Computed values

Crystal & Symmetry & Functional & Result \\
\hline
trigonal Al$_4$S$_2$SeTe & P3m1, trigonal & MACE-MPA-0+D3(BJ) (machine-learned potential) & volume of the conventional unit cell (8 atoms) 199.6 Å³ \\
tetragonal Ni$_2$SnU$_2$ & P4/mbm, tetragonal & r²SCAN & volume of the conventional unit cell 185.1 Å³; number of atoms in the cell 10 \\